First-principles data

Calculations on Y incorporated on the Hf site in amorphous Hf$_{16.67}$Si$_{16.67}$O$_{66.67}$ (mean over sites) with HSE06 (remark: this method missed its lab check; a learned potential made the glass; only 3 of 6 sites gave a value) yield a vertical level above valence band (charge 0 to -1) of 3.23 eV, a vertical level below conduction band (charge 0 to -1) of 2.74 eV, a vertical level above valence band (charge -1 to 0) of 0.09 eV and a vertical level below conduction band (charge -1 to 0) of 5.88 eV. With HSE06, we obtain for interstitial C in amorphous Hf2Si2O5N2 (mean over sites) (remark: this method missed its lab check in oxides; a learned potential made the glass; only 1 of 6 sites gave a value) a vertical level above valence band (charge +2 to +3) of -0.74 eV and a vertical level below conduction band (charge +2 to +3) of 5.38 eV. With HSE06, we obtain for a substitutional Ag impurity at the In site in a-O0.5714In0.1429Ga0.1429Zn0.1429 (mean value for the sites sampled) (remark: this method missed its lab check; a learned potential made the glass; often inside a band) a vertical level above valence band (charge 0 to -1) of 2.91 eV, a vertical level below conduction band (charge 0 to -1) of -0.22 eV, a vertical level above valence band (charge -1 to -2) of 3.38 eV and a vertical level below conduction band (charge -1 to -2) of -0.69 eV.